First-principles data

Compound & Symmetry & Functional & Result \\
\hline
RhSe3 & C2/m & r2SCAN+D4 & unit cell volume (Z = 4) 374.6 Å³; volume per atom 23.41 Å³ \\
orthorhombic Li2FeO3 & Fddd & HSE06 & unit cell volume (Z = 16) 817.9 Å³ \\